Formula & Symmetry & Case & experimental value & Functional & Remark & Result \\
\hline
rhombohedral ordered Sn$_{0.125}$Si$_{0.875}$C & R3m, rhombohedral & +2% biaxial strain in the (0001) plane, other dimensions held & - & r²SCAN & - & hole eff. mass (directional harmonic avg.) 0.613 m₀; E(ε) − E(0) 14.73 meV/atom; average in-plane stress (tensile positive) 10.38 GPa \\
orthorhombic ordered Sr$_2$Al$_{0.5}$Ga$_{1.5}$O$_5$ & Fmm2, orthorhombic & - & - & r²SCAN & doubtful & hole eff. mass (directional harmonic avg.) 1.467 m₀ \\
orthorhombic ordered GeS$_{0.5}$Se$_{0.5}$ & Pmn2$_1$, orthorhombic & - & - & rev-vdW-DF2 & - & hole eff. mass (directional harmonic avg.) 0.305 m₀ \\
MgInAlSe2S2 & C2 & - & - & PBEsol & doubtful & hole eff. mass (directional harmonic avg.) 1.138 m₀ \\
AlGeTaO6 & P42nm & - & - & PBEsol & - & hole eff. mass (directional harmonic avg.) 1.620 m₀; G$_{VRH}$ 129.5 GPa; aggregate Young's modulus Y (VRH) 327.5 GPa; stiffness matrix element C11 313.5 GPa; stiffness matrix element C12 190.2 GPa \\
rhombohedral ordered KPbAs$_{0.5}$P$_{0.5}$ & R3m, rhombohedral & - & - & PBEsol & - & hole eff. mass (directional harmonic avg.) 0.428 m₀ \\
monoclinic ordered ZnSiP$_{1.5}$As$_{0.5}$ & C2, monoclinic & - & - & r2SCAN+D3(BJ)+SOC & - & hole eff. mass (directional harmonic avg.) 0.262 m₀ \\
monoclinic Tl$_2$Ga$_3$P$_3$S$_3$ & Pm, monoclinic & - & - & PBEsol+D3 & - & hole eff. mass (directional harmonic avg.) 0.661 m₀ \\
trigonal K$_2$GeH$_6$ & P$\bar{3}$m1, trigonal & - & - & r²SCAN & - & hole eff. mass (directional harmonic avg.) 0.800 m₀ \\
rutile TiO2 & P42/mnm & - & TiO2 (anatase, I41/amd): hole mass 0.8 m_e & WC & - & hole eff. mass (directional harmonic avg.) 2.541 m₀ \\
rhombohedral CsGeF$_3$ & R3c, rhombohedral & - & - & LDA & - & hole eff. mass (directional harmonic avg.) 1.248 m₀ \\
CaB4O7 & Cmcm & +1.2% biaxial strain in the (001) plane & - & mBJ & - & hole eff. mass (directional harmonic avg.) 3.402 m₀ \\